Al3AgZr12 (001) in #123 was studied in DFT (r2SCAN), where its fluorine adsorption energy calculated with the r²SCAN functional equals -2.829 eV.